{"compound": "Ti2RhAl", "space_group": "I4/mmm", "method": "r2SCAN meta-GGA", "Re(ε) at 633 nm": 2.1, "imaginary part of the dielectric function at 633 nm": 19}
{"compound": "PaHICl", "space_group": "R3m", "method": "r2SCAN+rVV10", "Re(ε) at 633 nm": 3.0, "imaginary part of the dielectric function at 633 nm": 1.3}
{"compound": "Y2PtCu3Al4", "space_group": "P-4m2", "method": "r2SCAN meta-GGA", "Re(ε) at 633 nm": -9.7, "imaginary part of the dielectric function at 633 nm": 9.9}
{"compound": "Ca3Ga3Al2", "space_group": "Cmcm", "method": "r2SCAN meta-GGA", "Re(ε) at 633 nm": -0.45, "imaginary part of the dielectric function at 633 nm": 26}
{"compound": "VRh2", "space_group": "Pnma", "method": "r2SCAN meta-GGA", "Re(ε) at 633 nm": 7.7, "imaginary part of the dielectric function at 633 nm": 46}
{"compound": "Na3Sn4Cl12", "space_group": "Im-3", "method": "r2SCAN+rVV10", "Re(ε) at 633 nm": 3.7, "imaginary part of the dielectric function at 633 nm": 0.04}
{"compound": "LaMg4Pt", "space_group": "Pmma", "method": "r2SCAN meta-GGA", "Re(ε) at 633 nm": -12, "imaginary part of the dielectric function at 633 nm": 16}
{"compound": "La4Bi2SbN2", "space_group": "C2/m", "method": "r2SCAN+rVV10", "Re(ε) at 633 nm": 2.8, "imaginary part of the dielectric function at 633 nm": 17}
{"compound": "Ti5Mn4Ga", "space_group": "P4/mmm", "method": "r2SCAN meta-GGA", "Re(ε) at 633 nm": 8.4, "imaginary part of the dielectric function at 633 nm": 26}
{"compound": "WNi6Sb", "space_group": "Pmm2", "method": "r2SCAN meta-GGA", "Re(ε) at 633 nm": 1.8, "imaginary part of the dielectric function at 633 nm": 32}
{"compound": "Ca2AlSn", "space_group": "P21/m", "method": "r2SCAN meta-GGA", "Re(ε) at 633 nm": 3.7, "imaginary part of the dielectric function at 633 nm": 17}
{"compound": "germanium triphosphide", "space_group": "R-3m", "method": "r2SCAN meta-GGA", "Re(ε) at 633 nm": 11, "imaginary part of the dielectric function at 633 nm": 9.5}
{"compound": "Nb2RuAl3", "space_group": "P63/mmc", "method": "r2SCAN meta-GGA", "Re(ε) at 633 nm": -0.44, "imaginary part of the dielectric function at 633 nm": 25}
{"compound": "cerium monoxide", "space_group": "Fm-3m", "method": "r2SCAN+U", "Re(ε) at 633 nm": -5.2, "imaginary part of the dielectric function at 633 nm": 6.1}
{"compound": "Sr2InGe", "space_group": "Amm2", "method": "r2SCAN meta-GGA", "Re(ε) at 633 nm": 6.5, "imaginary part of the dielectric function at 633 nm": 18}
{"compound": "GdPa2O6", "space_group": "Immm", "method": "r2SCAN meta-GGA", "Re(ε) at 633 nm": 4.1, "imaginary part of the dielectric function at 633 nm": 0.32}
{"compound": "CsCl-type GdAg", "space_group": "Pm-3m", "method": "r2SCAN meta-GGA", "Re(ε) at 633 nm": -4.1, "imaginary part of the dielectric function at 633 nm": 8.1}
{"compound": "AgSn4Se8", "space_group": "R-3m", "method": "r2SCAN+rVV10", "Re(ε) at 633 nm": 9.7, "imaginary part of the dielectric function at 633 nm": 4.2}
{"compound": "Ti10CSb6", "space_group": "P-31m", "method": "r2SCAN meta-GGA", "Re(ε) at 633 nm": 2.8, "imaginary part of the dielectric function at 633 nm": 18}
{"compound": "Fe5Co", "space_group": "Cmmm", "method": "r2SCAN meta-GGA", "Re(ε) at 633 nm": -1.4, "imaginary part of the dielectric function at 633 nm": 19}
{"compound": "TiCu5Ga2", "space_group": "P4/mmm", "method": "r2SCAN meta-GGA", "Re(ε) at 633 nm": 4.8, "imaginary part of the dielectric function at 633 nm": 17}
{"compound": "La4P3Se", "space_group": "Cmmm", "method": "r2SCAN+rVV10", "Re(ε) at 633 nm": 8.9, "imaginary part of the dielectric function at 633 nm": 5.0}
{"compound": "TaW5", "space_group": "C2/m", "method": "r2SCAN meta-GGA", "Re(ε) at 633 nm": 0.10, "imaginary part of the dielectric function at 633 nm": 25}
{"compound": "HfTaFe2", "space_group": "P4/mmm", "method": "r2SCAN meta-GGA", "Re(ε) at 633 nm": 6.9, "imaginary part of the dielectric function at 633 nm": 25}